Simulation summary

formula & symmetry & method & result \\
\hline
Sc₂La₂O & P3̄m1 & r2SCAN & volume of the unit cell 115.6 Å³; number of atoms in the cell 5 \\
Pt₆TiSi₄ & P6̄m2 & mBEEF & conventional cell volume 160.0 Å³; number of atoms in the cell 11 \\
SrLi₂SiS₄ & I4̄2m & PET-MAD-S 1.6 (machine-learned potential) & unit cell volume 326.6 Å³; number of atoms in the cell 16 \\
Sn₃Ag₂ & P3̄m1 & PBEsol & unit cell volume 118.8 Å³; number of atoms in the cell 5; volume per atom 23.76 Å³ \\
FeNaP & P4/nmm & r2SCAN & cell volume V 94.16 Å³; number of atoms in the cell 6 \\
VNiGe2Si2 & F222 & LDA & volume of the conventional unit cell (24 atoms) 316.8 Å³ \\
Pb & Fm3̄m & r2SCAN & volume of the unit cell 124.7 Å³; number of atoms in the cell 4; volume per atom 31.18 Å³ \\
Pt₃Ru₂ & R3̄m & r2SCAN & volume of the conventional unit cell (hexagonal axes, 15 atoms) 219.0 Å³ \\
AgLi₃S₂ & P4₂/mcm & r2SCAN & volume of the unit cell (12 atoms) 210.6 Å³; volume per atom 17.55 Å³ \\
NbTi₃Si₈ & C222 & PBEsol & unit-cell volume (Z = 2) 335.5 Å³; volume per atom 13.98 Å³ \\
W₅B₂₁ & P6₃/m & vdW-DF-cx & unit cell volume 444.1 Å³; number of formula units Z 2; volume per atom 8.540 Å³ \\
Nb₂TaSi₉C₁₂ & P31m & PBE & conventional cell volume 275.9 Å³; number of formula units Z 1 \\